Simulation summary

Compound & Symmetry & Method & ρλ figure of merit along the worst transport axis [×10⁻¹⁶ Ω m²] \\
\hline
tetragonal Ca$_{2}$Pd$_{3}$CuAs$_{4}$ & P$\bar{4}$m2, tetragonal & r2SCAN meta-GGA & 34.6 \\
monoclinic Hg$_{2}$GaCl & P2$_{1}$/m, monoclinic & r²SCAN+rVV10 & 483 \\
monoclinic Ca$_{8}$AgGa$_{2}$ & C2/m, monoclinic & r2SCAN meta-GGA & 62.1 \\
Pd3Cd2In2 & R-3m & r2SCAN meta-GGA & 19.0 \\
monoclinic LaY$_{2}$ScBi$_{4}$ & P2/m, monoclinic & r²SCAN+rVV10 & 97.6 \\
tetragonal TiRu$_{4}$Al$_{3}$ & I4/mmm, tetragonal & r2SCAN meta-GGA & 8.91 \\
tetragonal Ca$_{2}$MnIr$_{4}$Si$_{3}$ & P$\bar{4}$m2, tetragonal & r2SCAN meta-GGA & 29.8 \\
monoclinic PdInTe$_{4}$ & C2/m, monoclinic & r²SCAN+rVV10 & 19.7 \\
CuAg4Ga7 & P-3m1 & r2SCAN meta-GGA & 15.5 \\
orthorhombic VCr$_{2}$C$_{2}$ & Cmcm, orthorhombic & r2SCAN meta-GGA & 21.6 \\
Ca4AgAu3 & Pmm2 & r2SCAN meta-GGA & 19.9 \\
Mg3Cu2Ga3 & Cmcm & r2SCAN meta-GGA & 17.8 \\